Compound & Functional & Remark & Vibrational entropy at 300 K [k_B per atom] & E$_{ZPE}$ [meV per atom] \\
\hline
glassy Si$_{0.4}$Al$_{0.31}$Hf$_{0.29}$O$_{1.581}$N$_{0.176}$ & r²SCAN+rVV10 & a learned potential made the glass & 1.89 & 90.0 \\
glassy (TiO$_{2}$)$_{0.56}$(ZrO$_{2}$)$_{0.44}$ & r²SCAN+rVV10 & a learned potential made the glass & 2.08 & 72.5 \\
glassy Ge$_{31}$As$_{37}$S$_{32}$ & r²SCAN+rVV10 & a learned potential made the glass & 4.09 & 34.7 \\
an amorphous solid of 72.2% SiO2, 27.8% Na2O by moles & r²SCAN+rVV10 & a learned potential made the glass & 2.18 & 87.6 \\
glassy 25.8B$_{2}$O$_{3}$·50.3SiO$_{2}$·23.9TiO$_{2}$ & r²SCAN+rVV10 & a learned potential made the glass & 1.78 & 108 \\
amorphous As26Ge14S60 & r²SCAN+rVV10 & a learned potential made the glass & 3.93 & 39.3 \\
glassy Al$_{25}$Hf$_{12.5}$O$_{62.5}$ & r²SCAN+rVV10 & a learned potential made the glass & 1.91 & 82.1 \\
glassy 87HfO$_{2}$·13Nb$_{2}$O$_{5}$ & r²SCAN+rVV10 & a learned potential made the glass & 2.41 & 68.9 \\